Computed values

Calculations on Pt15AlSi24 (P3m1) with r2SCAN meta-GGA yield an energy of formation of -0.5 eV/atom.

With DFT (PBEsol), we obtain for CsLuCdTe<sub>3</sub> (#63) an energy of formation of -1.0 eV/atom.